{"compound": "face-centered cubic W", "method": "rev-vdW-DF2", "volume of the unit cell [Å³]": 64.50, "number of atoms in the cell": 4}
{"compound": "Ir3Pd5", "space_group": "C2/c", "method": "PBEsol", "cell volume (32 atoms) [Å³]": 459.5}
{"compound": "Sc2GeS", "space_group": "P3m1, trigonal", "method": "r2SCAN", "volume of the conventional unit cell (Z = 2) [Å³]": 157.0}
{"compound": "Ga3Cu4Hf", "space_group": "P4/mmm, tetragonal", "method": "r2SCAN", "unit cell volume (8 atoms) [Å³]": 112.2, "volume per atom [Å³]": 14.02}
{"compound": "zinc-blende GaN", "space_group": "F-43m", "method": "LDA", "cell volume V [Å³]": 89.79, "number of atoms in the cell": 8}
{"compound": "Ru2Co5Ni", "space_group": "P4/mmm", "method": "PET-OMat-S (machine-learned potential)", "unit cell volume [Å³]": 92.69, "number of atoms in the cell": 8, "volume per atom [Å³]": 11.59}
{"compound": "TaTi2B", "space_group": "Cmcm, orthorhombic", "method": "r2SCAN", "volume of the conventional unit cell [Å³]": 226.9, "number of atoms in the cell": 16}
{"compound": "Rh2TaMg", "space_group": "P4/mmm, tetragonal", "method": "HSE06", "remark": "doubtful: it relaxed to a cell whose proportions differ from the given one's by over 8%", "unit-cell volume [Å³]": 62.16, "number of formula units Z": 1}